Q: What does DFT-PBEsol give for BiMg4Ba2As3 in Cm, #8?
A: The mean distance from Bi to its 4 nearest neighbours is 2.886 Å and the mean distance from As to its 4 nearest neighbours is 2.730 Å.